Crystal; Symmetry; Theory; Volume of the unit cell (hexagonal axes, Z = 3) [Å³]
LuNaSb₂O₆; R3; r²SCAN+D3(BJ)-ATM; 426.8